Computed values

r2SCAN gives Fe₃GaSi₂ (space group P6/mmm, hexagonal) a net magnetic moment of 0.00 μB/formula unit.
r2SCAN predicts that CdS₂Zn (space group P4̄m2, tetragonal) has a net moment of 0.00 μB per formula unit.
r2SCAN predicts that C₉Sn₂Ti₁₀ (space group P3̄m1, trigonal) has a net magnetic moment of 0.00 μB/formula unit.
r2SCAN gives O₈P₂ZnZr (space group I4̄m2, tetragonal) a net moment of 0.00 μB per formula unit.
r2SCAN predicts that BaGe₂Rh₂ (space group I4/mmm, tetragonal) has a magnetic moment per formula unit of 0.00 μB.
r2SCAN predicts that Bi₄Cu₃La₃ (space group I4̄3d, cubic) has a net moment per formula unit of 0.00 μB.
vdW-DF-cx predicts that C10H14N4NiO10 (space group P-1) (remark: another spin order may be lower) has a total spin moment of 2.00 μB/formula unit.
r2SCAN+rVV10 predicts that BrCl₃Pd₂ (space group P1, triclinic) has a magnetic moment per formula unit of 0.00 μB.
r2SCAN+rVV10 predicts that HgCd2Br6 (space group C222) has a magnetic moment per formula unit of 0.00 μB.
r2SCAN predicts that MoNi₆O₁₆Sr₄ (space group Fmm2, orthorhombic) has a total magnetic moment of 0.00 μB per formula unit.
PBEsol gives FeMn₆Pd (space group Pmm2, orthorhombic) a total magnetic moment of 0.08 μB per formula unit.
PBEsol predicts that Ca2IrNiO6 (space group I4/m) (remark: another spin order may be lower) has a magnetic moment per formula unit of 1.88 μB.